Calculated properties

* rhombohedral Ba₂ScWO₆ [No. 166]: r2SCAN+U energy above hull (E_hull) 14 meV atom⁻¹, mass density 7.22 g/cm^3